Computed values

- Ga<sub>4</sub>HgSb<sub>4</sub>Te (space group R3m, no. 160): HSEsol net moment 0.00 μB/atom